V6Cr2Al (C2/m) by DFT (r2SCAN) → shear modulus 63.2 GPa, elastic modulus (E) 163 GPa, Poisson's ratio σ 0.29, ρ 6.04 g cm⁻³, bulk modulus B 125 GPa, elastic anisotropy (universal index) 0.27
a-Sn12Ge16Se72 by DFT (r2SCAN) (remark: a learned potential made the glass) → dielectric constant κ (static) 9.38
CrB-type YGe by r2SCAN+rVV10 → theoretical band-gap energy 0.0 eV; vs measured: band gap 0 eV (metallic, no gap)
rhombohedral Ti3VTe8 (R-3m) by r2SCAN with spin–orbit coupling → μ_orb of V (spins ∥ c) -0.046 μB
orthorhombic Sn2TeSe (Pmc2_1), temperature: 900, bands: hse06, carriers: electrons, doping: 19 by perturbation theory (r2SCAN) → electronic dielectric constant supplied to AMSET 18.4
hexagonal Ba4Co2AuZn (P-6m2) by hybrid DFT (HSE06) → theoretical band-gap energy 0.0 eV
tetragonal Ta2Si (I4/mcm), temperature: 300 K by DFT (r2SCAN) (remark: metallic, and in good metals electrons carry most of the heat; the lattice part leaves out scattering by electrons, so may be too high) → Wiedemann–Franz estimate of κe at room temperature 21 W/m-K, a-axis phonon thermal conductivity κph 46 W/m-K, phonon thermal conductivity along b 46 W/m-K, lattice thermal conductivity along the c axis 51 W/m-K
tetragonal La2PdZn4Ge3 (P-4m2) by DFT (r2SCAN) → reflectance at 450 nm 53 %, reflectance at 550 nm 55 %, reflectance at 633 nm 55 %, reflectance at 650 nm 54 %
tetragonal GeSiS4 (I-4), antisite sulfur on the germanium sublattice by r2SCAN with HSE06 band edges → trap level Et − Ev (−1/−2) 2.69 eV, trap depth Ec − Et (−1/−2) 0.89 eV
ZnSiAs2(110)/cubic ZnS(110) interface by r2SCAN+rVV10 (remark: not checked against measurements) → VBO (ZnSiAs2 relative to ZnS) 1.38 eV, CBO (ZnSiAs2 relative to ZnS) 0.00 eV
monoclinic Ru5Ir (Cm) by DFT (r2SCAN) → real dielectric function ε1(633 nm) 9.2, imaginary part of the relative permittivity at 633 nm 53
FeRuRh6 (P4/mmm) by DFT (r2SCAN) → Vzz at the Fe nucleus -0.50 ×10²¹ V/m², ηQ(Fe) 0.76, Vzz at the Ru nucleus -0.31 ×10²¹ V/m², ηQ(Ru) 0.39, Ru quadrupolar coupling magnitude 3.40 MHz, Ru NQR frequency ν_NQR (highest line) 0.992 MHz
wurtzite GaP (P63mc), temperature: 300, bands: hse06, carriers: holes, doping: 19 by r2SCAN's bands fitted to HSE06's (with spin-orbit coupling) → HSE06+SOC band gap of the bands used 2.14 eV
monoclinic HfZr2NiPd3As4 (Pm) by DFT (r2SCAN) → elastic stiffness C46 2.5 GPa
orthorhombic RbGdHgTe3 (Cmcm) by r2SCAN+rVV10 → magnetic moment 0.0 Bohr magnetons per atom
tetragonal Ba2Pd3AgGa4 (P-4m2) by DFT (r2SCAN) → hyperbolic bandwidth 0.00 eV, absorptive part ε2 of the interband dielectric function averaged from 800 to 2500 nm 42